DFT results

formula; symmetry; theory; unit-cell volume [Å³]; number of atoms in the cell; volume per atom [Å³]
Mg6S3Se2Te; P4/mmm; SevenNet-l3i5 (machine-learned potential); 244.6; 12; 20.38